Computed values

crystal, space group, case, theory, remark, result
Th₂S₅, "Pbcn, orthorhombic", small electron polaron, DFT-r2SCAN, no self-trapped carrier was found, trapping energy E_trap 0.00 eV
TiW2, P-3m1, -, DFT-r2SCAN, -, bandwidth of hyperbolic dispersion 0.00 eV; absorptive part ε_2 of the interband dielectric function averaged from 800 to 2500 nm 41
Cu2GaAl3, P-4m2, "(001) surface, ending in half a plane of Cu over 2 Al", DFT-r2SCAN, -, work function Φ 4.19 eV
ZnGa₃ON₃, "P1, triclinic", -, DFT-r2SCAN, -, Zn 3d projected DOS at the Fermi level (states/eV per Zn atom) 0.004; Ga 4s projected DOS at the Fermi level (states/eV per Ga atom) 0.00; Ga 4p projected DOS at the Fermi level (states/eV per Ga atom) 0.00; O 2p projected DOS at the Fermi level (states/eV per O atom) 0.00; N 2p projected DOS at the Fermi level (states/eV per N atom) 0.010
Ti₄SnSe₈, "R3̄m, rhombohedral", -, DFT-r2SCAN, -, DOS at the Fermi level (SOC included) 0.49 per eV per atom
Sr₂GeN₂, "Cmce, orthorhombic", -, DFT-r2SCAN, -, net magnetization 0.00 μB per atom
SrLa₂Fe₂O₇, "I4mm, tetragonal", -, DFT-HSE06, -, calculated bandgap 3.64 eV
YScMg4, F-43m, -, DFT-r2SCAN, -, average Y Bader charge 1.16 e; average Sc Bader charge 1.03 e
SrSe, "P6₃/mmc, hexagonal", -, DFT-r2SCAN, without LO-TO splitting, maximum zone-center phonon frequency (no LO-TO splitting) 184 cm-1
beryllonite (NaBePO₄), -, -, DFT-PBE, -, calculated direct gap E_g^dir 5.57 eV
FeTiTe, "F4̄3m, cubic", T/K = 300, DFT-r2SCAN, -, frequency ω at which the normalized cumulative κ_L of 100 nm grains reaches 50% 115 cm-1; frequency ω at which the normalized cumulative κ_L of 100 nm grains reaches 90% 256 cm-1
SrPtTe, "P6₃/mmc, hexagonal", -, r2SCAN+rVV10, -, "absorption cross section per particle volume (C_abs/V) for a small sphere immersed in water, 400 to 700 nm 12 μm²/μm³; absorption cross section per particle volume (C_abs/V) for a small sphere immersed in water, 700 to 1350 nm 3.0 μm²/μm³"
Cu₂AuZn, "P4/mmm, tetragonal", -, DFT-r2SCAN, -, absorptive part ε_2 of the interband dielectric function averaged from 800 to 2500 nm 18
MgPtZn, "P6̄m2, hexagonal", -, DFT-r2SCAN, -, density of states at the Fermi level 0.27 per eV per atom
P2₁/c ZrO₂ (110) on an I4₁/amd HfSiO₄ (110) substrate, -, -, r2SCAN+rVV10, -, work per unit area to separate the interface into two free surfaces 1.27 J m⁻²; shortest film–substrate distance 1.98 Å; interface dipole Δ -1.61 eV
TiS, "P6̄m2, hexagonal", T/K = 600, DFT-r2SCAN, "metallic, and in good metals electrons carry most of the heat; the lattice part leaves out scattering by electrons, so may be too high", κ_L 31 W/m-K; monoisotopic lattice thermal conductivity 34 W/m-K; κ_L at 100 nm grain size 22 W/m-K; phonon thermal diffusivity D_ph 12 mm²/s; constant-volume heat capacity 2.68 MJ/(m³ K); heat-capacity-weighted mean anharmonic linewidth relative to frequency (%) 0.54